Calculated properties

Y3PdIn2Al3 (P-62m) by r²SCAN => volume-normalized absorption cross section of a small nanosphere in water (400–700 nm) 14 μm²/μm³, volume-normalized absorption cross section of a small nanosphere in water (700–1350 nm) 4.7 μm²/μm³